DFT results

1. PbSn4Se5 [I4/mmm], (100) surface, 8.5 Å film: r²SCAN mean distance to the nearest neighbour 2.785 Å, distance between the film's outermost nuclei 6.817 Å, shortest distance between two atoms 2.769 Å
2. β-cuprous chloride, +1.5% biaxial strain in the (0001) plane: PET-OMat-S (machine-learned potential) energy relative to the unstrained cell 1.657 meV/atom, mean in-plane stress, positive in tension 0.967 GPa